crystal & space group & method & result \\
\hline
hexagonal Bi2SnRh3 & P6/mmm & r2SCAN+rVV10 & volume of the unit cell 123.8 Å³; number of atoms in the cell 6; volume per atom 20.64 Å³ \\
VP4 & C2/c & r²SCAN & volume of the unit cell (20 atoms) 331.4 Å³; volume per atom 16.57 Å³ \\
ScBi2SbTe6 & Pm & HSE06+D3 & volume of the unit cell 331.0 Å³; number of formula units Z 1 \\
Pr2RuIrSi2 & P-4m2 & r²SCAN & volume of the unit cell (6 atoms) 124.9 Å³; volume per atom 20.82 Å³ \\